formula; symmetry; system; functional; remark; formation energy [eV/atom]; experiment
Mo2WO8; P-3m1; -; DFT (r2SCAN); doubtful: it includes the strain energy of another functional's geometry; -2.07; -
AuPt2; P-3m1; -; DFT (r2SCAN); -; 0.04; -
Na2HfTe3; R-3; -; r2SCAN+rVV10; -; -1.09; -
Fe5Si3; P63/mcm; -; DFT (r2SCAN); -; -0.24; formation enthalpy -245 kJ/mol, or -0.317 eV/atom (298 K)
C4H8ClF2NO2; P21/c; -; r2SCAN+rVV10; -; -0.77; -
AlFe6VZr4; P-3m1; -; DFT (PBEsol); -; -0.33; -
ZnHf3N; C2/m; -; DFT (r2SCAN); -; -0.91; -
Cu3Y8Si3S21; P21; -; DFT (r2SCAN); -; -1.58; -
C2H10AlN; P21/c; -; r2SCAN+rVV10; -; -0.16; -
corundum-type iridium sesquioxide; -; -; DFT (r2SCAN); -; -0.48; -
AlFeO3; R-3; -; r2SCAN+U; -; -2.51; -
SnGa3Y4; Pmm2; -; DFT (r2SCAN); -; -0.79; -
SnAgCuY2; Amm2; -; DFT (r2SCAN); -; -0.50; -
Pd4CdMgCa4; C2/m; -; DFT (PBEsol); -; -0.63; -
AgYSrSe3; Cmcm; -; PET-OMAD-S (machine-learned potential); -; -1.53; -
Al8Fe2Cr2Y; Fmmm; -; DFT (r2SCAN); -; -0.32; -
CrSCl (chromium thiochloride); Pmmn; -; r2SCAN+rVV10; -; -1.30; -
AlIn6P7; R3m; -; DFT (LDA); doubtful: it includes the strain energy of another functional's geometry; -0.25; -
ZnNi4Nb; F-43m; -; DFT (r2SCAN); -; -0.20; -
Sr(OH)Br (strontium hydroxide bromide); C2/m; -; DFT (r2SCAN); -; -2.20; -
Sn3RuEu; Pm-3n; -; DFT (r2SCAN); -; -0.48; -
AuMgRbSe2; Cmme; -; r2SCAN+rVV10; -; -1.09; -
BAl4Sb3As2; R3m; -; SevenNet-0 (machine-learned potential); -; -0.01; -
ZrTbSe2; R-3m; -; DFT (r2SCAN); -; -1.61; -
BaAlSiF; P4/nmm; -; DFT (r2SCAN); -; -1.83; -
BiRhCa; Pnma; -; r2SCAN+rVV10; -; -0.65; -
GaPdAgF6; P42nm; -; DFT (r2SCAN); -; -1.98; -
B8O; Pm; -; DFT (r2SCAN); -; -0.56; -
Bi2FeZr6; P-62m; -; DFT (PBEsol); -; -0.38; -
HgS (mercuric sulfide); P42/mnm; -; mBEEF; -; -0.14; HgS (P3121): formation enthalpy -58.2 kJ/mol (298 K, red form)
MoxCr1−xP4 (x = 0.5); C2/c; chemically disordered alloy; DFT (r2SCAN); -; -0.34; -
Hg2Ba4As3P; Cm; -; MACE-MPA-0 (machine-learned potential); -; -0.84; -